{"compound": "AgAu5Ge", "space_group": "No. 123", "method": "r2SCAN meta-GGA", "average Ag Bader charge [e]": 0.31, "average Au Bader charge [e]": -0.18, "average Ge Bader charge [e]": 0.61}
{"compound": "Sr4Ni3C5", "space_group": "C2/m", "method": "r2SCAN meta-GGA", "ΔEf [eV/atom]": -0.19}
{"compound": "Mn2C", "space_group": "No. 58", "system": "uniaxial strain ε = +1.6% along [010]", "method": "MACE-MPA-0 (machine-learned potential)", "elastic strain energy [meV per atom]": 1.451, "stress along the uniaxial loading direction (positive for tension) [GPa]": 3.127}
{"compound": "Ti3Ir4In", "space_group": "No. 123", "method": "r2SCAN meta-GGA", "Ti 3d orbital occupancy per atom": 2.8, "titanium 3d band centre (filled states only, Fermi level at zero) [eV]": -2.95, "Ir 5d orbital occupancy per atom": 8.0, "iridium 5d band centre (filled states only, Fermi level at zero) [eV]": -3.41, "In 5s orbital occupancy per atom": 1.2, "indium 5s band centre (filled states only, Fermi level at zero) [eV]": -7.25}
{"compound": "NbRhZn", "space_group": "No. 107", "method": "r2SCAN meta-GGA", "ΔEf [eV/atom]": -0.33}
{"compound": "Y3Pt5Cu2", "space_group": "No. 127", "method": "r2SCAN meta-GGA", "reflectivity (450 nm) [%]": 52, "reflectivity (550 nm) [%]": 57, "reflectivity (633 nm) [%]": 62, "reflectivity (650 nm) [%]": 63}
{"compound": "SnPSe", "space_group": "Pnna", "method": "DFT-LDA", "calculated lowest direct bandgap [eV]": 1.285}
{"compound": "SrZrGeO5", "space_group": "C2/c", "method": "r2SCAN meta-GGA", "B/G": 2.30, "P-wave velocity VP [km/s]": 5.91, "transverse wave speed cT [km/s]": 3.10, "average sound velocity [km/s]": 3.47, "Debye temperature (ΘD) [K]": 427, "minimum lattice thermal conductivity [W/mK]": 1.2}